First-principles data

DFT-r2SCAN run on NiRuGe2 (space group Pmc21) finished: unit cell volume = 112.0 Å³, number of atoms in the cell = 8
PET-MAD-S 1.6 (machine-learned potential) run on CdCu2 (space group #139) finished: unit cell volume (Z = 2) = 86.06 Å³